Simulation summary

We ran DFT-HSE06 on γ-Sr$_3$WO$_6$ and found that its conventional cell volume (Z = 12) is 1718 Å³.

When Sc3MgNi2 [P4/mmm] is calculated with DFT-r2SCAN, the cell volume (Z = 1) is 110.1 Å³.